Calculated properties

Formula  Method  Remark  Result
Pm-3m Ni3Ge(110) on Pm-3m RbMnF3(110)  r2SCAN+rVV10  this method failed a lab check: work of separation  ideal work of separation 0.979 J/m²
Pd(001) on Sc2O3(110) (bixbyite structure)  r2SCAN+rVV10  this method failed a lab check: a work of adhesion's change between two substrates  ideal work of separation 1.36 J/m²; work of adhesion (limited to the metal's work of cohesion) 1.36 J/m²; contact angle 111 deg
CaCO₃(101̄4)–Fe(110) interface  r2SCAN+rVV10  this method failed a lab check: a work of adhesion's change between two substrates  ideal work of separation 0.81 J/m²; work of adhesion (limited to the metal's work of cohesion) 0.81 J/m²; contact angle 136 deg
I4/mmm Ca4Sb2O(001) on Ia-3 Lu2O3(100)  r2SCAN+rVV10  -  ideal work of separation 1.65 J/m²; minimum interfacial distance 2.18 angstrom; interface dipole potential step ΔV 1.86 eV
tetragonal TiSb₂(110)/orthorhombic FeAl₃Si₂(100) stack  r2SCAN+rVV10  -  ideal work of separation 2.35 J/m²; minimum interfacial distance 2.66 angstrom; ΔΦ (TiSb₂ relative to FeAl₃Si₂) 0.17 eV
tetragonal Si₃Ge(110) [diamond structure (100)]/defect chalcopyrite ZnAl₂Te₄(100) stack  r2SCAN+rVV10  -  ideal work of separation 0.960 J/m²; minimum interfacial distance 2.39 angstrom; interface dipole potential step ΔV -0.664 eV
Fm-3m LaTe(100) on Im-3m Nb(100)  r2SCAN+rVV10  -  ideal work of separation 2.14 J/m²; minimum interfacial distance 3.01 angstrom; ΔΦ (LaTe relative to Nb) -0.880 eV
cubic Ge(100)/tetragonal BaWO₄(001) stack  r2SCAN+rVV10  -  ideal work of separation 0.649 J/m²; minimum interfacial distance 2.00 angstrom; interface dipole potential step ΔV 1.43 eV
trigonal TiSe₂(0001)/cubic TiN(100) stack  r2SCAN+rVV10  -  ideal work of separation 1.23 J/m²; minimum interfacial distance 2.72 angstrom; ΔΦ (TiSe₂ relative to TiN) 2.65 eV
monoclinic TaAs₂(201̄)/tetragonal AlInAs₂(100) [zincblende (110)] stack  r2SCAN+rVV10  this method failed a lab check: work of separation  ideal work of separation 1.10 J/m²
rhombohedral KPrS₂(101̄4)/tetragonal BaTiO₃(210) stack  r2SCAN+rVV10  -  ideal work of separation 1.20 J/m²; minimum interfacial distance 2.43 angstrom; interface dipole potential step ΔV -0.110 eV
cubic OsSi(100)/cubic CaO(100) stack  r2SCAN+rVV10  -  ideal work of separation 1.69 J/m²; minimum interfacial distance 1.96 angstrom; interface dipole potential step ΔV 3.40 eV
oP₁₀-CrB₄(001)/trigonal CaZn₂As₂(0001) stack  r2SCAN+rVV10  this method failed a lab check: work of separation  ideal work of separation 1.72 J/m²
Cmcm Hf3AlN(001) on P63/mmc Ru(10-10)  r2SCAN+rVV10  -  ideal work of separation 5.05 J/m²; minimum interfacial distance 2.45 angstrom; ΔΦ (Hf₃AlN relative to Ru) -0.786 eV
cubic PtSn₂(111)/hexagonal LaZn₅(0001) stack  r2SCAN+rVV10  -  ideal work of separation 1.82 J/m²; minimum interfacial distance 2.67 angstrom; ΔΦ (PtSn₂ relative to LaZn₅) -0.39 eV
orthorhombic ZnSiN₂(010)/tetragonal Zr₃GeO₈(001) stack  r2SCAN+rVV10  -  ideal work of separation 3.00 J/m²; minimum interfacial distance 1.68 angstrom; interface dipole potential step ΔV -0.28 eV
P63/mmc Mg(10-10) on P42/mnm FeF2(110), fit 3  r2SCAN+rVV10  this method failed a lab check: work of separation  ideal work of separation 1.43 J/m²
cubic HfO₂(111)/tetragonal MgH₂(100) stack  r2SCAN+rVV10  -  ideal work of separation 1.14 J/m²; minimum interfacial distance 1.94 angstrom; interface dipole potential step ΔV -0.36 eV
NbCoTe₂ bilayer  r2SCAN+rVV10  this method failed a lab check: work of separation  W_sep 0.37 J/m²
tetragonal Mo₃B₂(201)/cubic PbS(110) stack  r2SCAN+rVV10  this method failed a lab check: work of separation  ideal work of separation 2.05 J/m²
tetragonal Zr₃Te(101)/orthorhombic PtSi(101) stack  r2SCAN+rVV10  -  ideal work of separation 2.91 J/m²; minimum interfacial distance 2.59 angstrom; ΔΦ (Zr₃Te relative to PtSi) -1.61 eV
rhombohedral RbErO₂(0001)/zircon-type ZrSiO₄(100) stack  r2SCAN+rVV10  -  ideal work of separation 0.367 J/m²; minimum interfacial distance 3.08 angstrom; interface dipole potential step ΔV -1.63 eV
P4/nmm BaHfN2(001) on I41/amd ScPO4(110)  r2SCAN+rVV10  -  ideal work of separation 0.43 J/m²; minimum interfacial distance 2.87 angstrom; interface dipole potential step ΔV -1.75 eV
P4mm BaTiO3(100) on Pnma PbBi2S4(001)  r2SCAN+rVV10  -  ideal work of separation 0.958 J/m²; minimum interfacial distance 2.51 angstrom; interface dipole potential step ΔV -0.229 eV